First-principles data

At the r²SCAN level, KPrO2 in R-3m (calculated at 600 K) shows a median phonon mean free path for heat conduction of 8.6 nm, a median speed of heat-carrying phonons of 3.0 km s⁻¹ and a median relaxation time τ of the heat carriers of 2.8 ps.

At the Boltzmann equation in r²SCAN+U level, alpha-quartz-type FePO4 (remark: without scattering by spins) shows a lattice thermal conductivity anisotropy κ_max/κ_min at 300 K (r2SCAN+U, BTE) of 1.70 and a lowest directional κL at 300 K (r2SCAN+U, phonon BTE) of 1.36 W/m-K.

According to r²SCAN, Sc3NiRh in P2_1/m has a (ρλ)_max (worst transport axis) of 41.7 ×10⁻¹⁶ Ω m².

According to r²SCAN+rVV10, P42/mnm MoO2(101) on R-3m Sb(0001) has a work of separation of 0.729 J/m² and a minimum interfacial distance of 2.68 Å.

According to r²SCAN, V6GeSi in Pm-3 has an ε at σ_max in tension of 24 % and a σ_ideal for tension along a cube edge of 31.9 GPa.

At the AM05 level, Sn2Ge3Se2Te3 in R3m (remark: doubtful: it includes the strain energy of another functional's geometry) shows a heat of formation of -0.2 eV per atom.

According to r²SCAN+rVV10 with HSE06 band edges, a cubic SrN2O6(100)/cubic SrTe(100) heterostructure has a hole barrier from the film into the substrate of -5.00 eV and an electron barrier from the substrate into the film of -1.42 eV.

According to r²SCAN, Hf2WMn3 in R-3m has a heat of formation of -0.1 eV per atom.

At the r²SCAN shifted to the HSE06 gap level, Ba3ZnPu2O9 in P-3m1 shows a direct absorption edge (α = 1 μm⁻¹) of 2.96 eV, a calculated energy difference ΔE (absorption onset minus band gap) of 0.03 eV, a direct absorption edge (α = 10 μm⁻¹) of 3.91 eV, an α_dir(589 nm) of 0.00 per μm and a photovoltaic efficiency limit of a 0.5 μm film from direct optical transitions of 4.1 %.

According to r²SCAN, TiMo4 in R-3m has a width of the hyperbolic region of 0.00 eV and a mean imaginary part of the interband dielectric function from 800 to 2500 nm of 56.

According to r²SCAN+rVV10, CuHgPaTe3 in P2_1/m has a distance to the convex hull of 76 meV/atom, a cohesive energy of 3.72 eV per atom, a calculated density of 7.53 g cm⁻³ and a formation energy with SOC of -0.515 eV per atom.

According to r²SCAN with HSE06 band edges, S vacancy in marcasite FeS2 in Pnnm (in the growth that favours it most) has a defect formation energy at mid-gap of 2.87 eV.

According to r²SCAN, Ca5PdPt4 in P4/mmm has an imaginary part of the interband dielectric function at 0.5 eV of 48, an imaginary part of the interband dielectric function at 0.75 eV of 40, an imaginary part of the interband dielectric function at 1 eV of 51, an imaginary part of the interband dielectric function at 1.25 eV of 54, an imaginary part of the interband dielectric function at 1.5 eV of 33 and an imaginary part of the interband dielectric function at 2 eV of 12.

According to r²SCAN+rVV10 and r²SCAN, RbPrTe4 in P4/nbm has a mean polar LO phonon energy of 16 meV.

According to HSE06, TlGeON in Pca2_1 has a calculated E_gap of 3.5 eV.

At the r²SCAN level, Rb2MgPd2O6 in C2/m shows a principal EFG component Vzz at the Rb site of -12.7 ×10²¹ V/m², a ηQ(Rb) of 0.02, a magnitude of the Rb quadrupole coupling constant of 41.1 MHz, a highest Rb NQR frequency of 20.5 MHz, a principal EFG component Vzz at the Mg site of 1.40 ×10²¹ V/m² and a ηQ(Mg) of 0.10.

At the r²SCAN level, LaRh3Al2 in P6/mmm shows an out-of-plane (c-axis) ρλ product of 5.490 10⁻¹⁶ Ω m².

According to r²SCAN+D4, GaGeTe in R-3m has a sliding barrier ΔE_slide of 1.52 meV/Å^2.

According to r²SCAN, Ag3SF in P2_1/c has an avg. Bader vol. (Ag) of 18.0 Å3, an avg. Bader vol. (S) of 19.8 Å3 and an avg. Bader vol. (F) of 12.5 Å3.

According to r²SCAN, MgNb4O10 in P1 (at 300 K) has a median phonon mean free path for heat conduction of 47 nm, a median speed of heat-carrying phonons of 3.6 km s⁻¹ and a median relaxation time τ of the heat carriers of 11 ps.

At the r²SCAN level, Mn5Co6Ge in P-3m1 shows a calculated density of 8.45 g cm⁻³, an energy relative to competing phases of 46 meV/atom, a cohesive energy of 4.20 eV per atom and a N(EF) of 0.56 per eV per atom.

According to r²SCAN, IrSbSe in Pca21 has an electron effective mass of 0.71 m_0.

According to HSE06, SrNi2(AsO4)2 in R-3 has an electronic part of the relative permittivity (εel) of 3.39, an optical refractive index of 1.84, an optical birefringence of 0.051, a reflectance in the transparent region below the gap of 0.088 and an electronic dipole polarizability of 16.6 Å³ per formula unit.

According to r²SCAN, Li5AgSb2O8 in P-4 (remark: doubtful: the cell and its end members may not have kept one structure) has an Ag3SbO4–Li3SbO4 mixing energy (P-43n endmembers as reference) of 13.80 meV/atom.